{"compound": "Au1 Ga1 Ni2", "space_group": "P4/mmm, tetragonal", "method": "OFR2", "unit cell volume (4 atoms) [Å³]": 51.00}
{"compound": "Ba1 Ga1 Zn1", "space_group": "P63/mmc, hexagonal", "method": "r²SCAN", "unit cell volume [Å³]": 172.1, "number of atoms in the cell": 6}